First-principles data

r2SCAN gives Ba2GeO4 (space group P21/m) an electron effective mass m* of 0.46 mₑ.
r2SCAN predicts that AsO4Sb (space group P2_1/c) has an electron effective mass m* of 0.80 mₑ.
r2SCAN+U gives Co2O7PV (space group Cm) an electron effective mass m* of 8.90 mₑ.
r2SCAN+U predicts that Co2CrF8Na (space group Cmmm) has an electron effective mass m* of 2.90 mₑ.